Calculated properties

SevenNet-0 (machine-learned potential) gives Sc4Ni2GaGe4 in C2/m a cell volume (Z = 2) of 373.2 Å³ and a volume per atom of 16.97 Å³.